Calculated properties

crystal; symmetry; case; functional; defect formation energy [eV]
Cd3HgSe2Te2; Amm2; neutral Se vacancy (next to 2 Cd and 2 Hg), 32-atom cell, from the pure elements; r2SCAN+rVV10; 1.9